Calculations on a vacancy–vacancy defect pair (V_Ge–V_O) in tetragonal GeO₂ with r2SCAN (remark: v_Ge–v_O can rearrange into a lower defect) yield a lowest energy found relative to the nearest pair (charge -2, 3.35 Å apart) of 2.12 eV, a lowest energy found relative to the nearest pair (charge -2, 3.45 Å apart) of 1.93 eV, a lowest energy found relative to the nearest pair (charge -2, 3.93 Å apart) of 2.36 eV, a lowest energy found relative to the nearest pair (charge -2, 4.33 Å apart) of 1.44 eV and a lowest energy found relative to the nearest pair (charge -2, 4.41 Å apart) of 1.92 eV.
Calculations on Ge on Y's site next to N on O's site in cubic Y2O3 (Ia-3) with r2SCAN yield a lowest energy found relative to the nearest pair (charge 0, 4.97 Å apart) of 1.04 eV and a lowest energy found relative to the nearest pair (charge 0, 5.23 Å apart) of 1.13 eV.
With r2SCAN, we obtain for a B–P defect pair (B_Ge–P_Si) in zinc-blende SiGe (ordered arrangement of the alloy atoms) a lowest energy found relative to the nearest pair (charge 0, 4.6 Å apart) of -0.05 eV.
Calculations on a La–N defect pair (La_Zr–N_O) in O4 Si1 Zr1 (I4₁/amd) with r2SCAN yield a lowest energy found relative to the nearest pair (charge -2, 4.06 Å apart) of -0.41 eV, a lowest energy found relative to the nearest pair (charge -2, 4.25 Å apart) of -0.34 eV, a lowest energy found relative to the nearest pair (charge -2, 4.37 Å apart) of -0.43 eV, a lowest energy found relative to the nearest pair (charge -2, 4.55 Å apart) of -0.23 eV and a lowest energy found relative to the nearest pair (charge -2, 4.91 Å apart) of -0.35 eV.